* ScAgGa [Imm2]: r2SCAN+SOC average volume per atom 18.5 Å³ per atom
* monoclinic Cs3RbK2F6 [C2/m, No. 12]: r²SCAN EFG tensor eigenvalue V_zz for Rb 4.29 ×10²¹ V/m², EFG asymmetry (Rb) 0.06, unsigned quadrupole coupling constant (QCC) of Rb 13.9 MHz, highest Rb NQR frequency 6.94 MHz, EFG tensor eigenvalue V_zz for K 1.18 ×10²¹ V/m², EFG asymmetry (K) 0.05
* double perovskite Rb2LiYBr6: r2SCAN+rVV10 shifted to the HSE06 gap long-wavelength refractive index 1.78, electronic dielectric constant 3.16, n at 589 nm 1.81, ν_d 31, optical absorption edge at 1 μm⁻¹ (direct transitions only) 5.43 eV, calculated energy difference ΔE (absorption onset minus band gap) 0.15 eV
* triclinic AlW3O8 [P-1, No. 2]: r2SCAN+U calculated minimum direct band gap 1.24 eV
* CaAg2F6 [P-1]: r2SCAN+rVV10 and HSE06 wavenumber ν̃ of the most intense IR line 297 cm-1, absolute infrared intensity of the most intense band 510 km/mol, combined IR intensity of all vibrational modes 2194 km/mol
* monoclinic UO2Cl2·H2O [P21/m, No. 11], spin-paired calculation: r2SCAN+rVV10 ρ 4.46 g/cc, cohesive energy (E_coh) 4.81 eV atom⁻¹
* monoclinic Sr2RhF8 [C2/m, No. 12], (1 1 0)-oriented surface, top layer F, then Sr: r²SCAN tensile surface stress τ averaged over in-plane directions 1.7 N/m
* BiCrTeO6 [P-31c], at 600 K: r2SCAN+U median free path ℓ of the phonons that carry heat 8.3 nm, median group velocity of heat-carrying phonons 2.4 km s⁻¹, median relaxation time of heat-carrying phonons 4.4 ps
* rhombohedral CoIr3Sb4Te4 [R3, No. 146]: GGA-PBEsol (remark: doubtful) electron effective mass 1.23 m₀
* monoclinic PbCu2(TeO3)2Cl2 [P21, No. 4]: r²SCAN bulk-to-shear modulus ratio 2.03, longitudinal elastic wave velocity (v_l) 3.69 km s⁻¹, transverse wave speed c_T 2.01 km s⁻¹, average acoustic velocity 2.24 km s⁻¹, Debye temperature 260 K, minimum lattice thermal conductivity 0.65 W/m·K
* monoclinic Ba3Sb2S7 [C2/c, No. 15], evaluated at temperature T = 300 K: r2SCAN+rVV10 phonon frequency below which 50% of the heat is carried 27 cm-1, phonon frequency below which 90% of the heat is carried 54 cm-1
* trigonal AgAl2 [P3m1, No. 156]: r²SCAN electron occupation of the 4d subshell per silver atom 9.7, Ag 4d-band center vs. E_F (occupied states) -5.75 eV, electron occupation of the 3p subshell per aluminum atom 2.2, Al 3p-band center vs. E_F (occupied states) -4.35 eV
* monoclinic K3TlCe2Se6 [C2/m, No. 12]: r2SCAN+rVV10 electron occupation of the 4f subshell per cerium atom 1.0, mean energy of the filled cerium 4f states measured from the valence band edge -1.06 eV, electron occupation of the 4p subshell per selenium atom 4.7, mean energy of the filled selenium 4p states measured from the valence band edge -1.71 eV
* rhombohedral MgCd3S2Se2 [R3m, No. 160], biaxially strained by +2% in the (0001) plane, cell otherwise fixed: PET-OMat-S (machine-learned potential) lowest q = 0 optical phonon frequency ν_opt (minus sign if imaginary) -35.91 cm-1
* tetragonal Y2AgO4 [I4/mmm, No. 139]: r²SCAN Im ε_inter at ħω = 3 eV 0.38, Im ε_inter at ħω = 5 eV 1.5
* hexagonal NdRhSn [P-62m, No. 189]: r²SCAN formation energy -0.91 eV atom⁻¹
* monoclinic Cs4RbReO6 [C2/m, No. 12]: HSE calculated minimum direct band gap 3.63 eV, calculated band-gap energy (incl. SOC) 3.52 eV, calculated minimum direct band gap with spin-orbit coupling 3.60 eV
* monoclinic C2CuN2S2 [P21/c, No. 14]: PBEsol+U+SOC magnetic moment per atom 0.14 μB/atom
* wurtzite-stannite Cu2HgSiSe4, silicon antisite on the copper site (Si_Cu), at the defect's most favorable μ limit: r2SCAN with HSE06 band edges (remark: further charges may be stable) defect formation energy at mid-gap 1.79 eV
* Co5Pd [P-3m1], at 10 GPa: LAK N(E) within ~0.2 eV of E_F 0.668 states/eV per atom, spin polarization near the Fermi level -63.52 %, highest spin magnetic moment among all atomic sites 1.995 μB
* HfZrAg [I4mm]: HSE (remark: doubtful: it includes the strain energy of another functional's geometry) formation energy -0.10 eV atom⁻¹
* tetragonal Ga4AlSb4As [I-4m2, No. 119]: HISS+SOC (remark: doubtful) electron effective mass 0.08 m₀
* orthorhombic Mg7Ag5In [Imm2, No. 44]: r²SCAN formation energy -0.12 eV atom⁻¹
* MoRu3Si2 [P4/mmm]: HSE lowest q = 0 optical phonon frequency ν_opt (minus sign if imaginary) 43.61 cm-1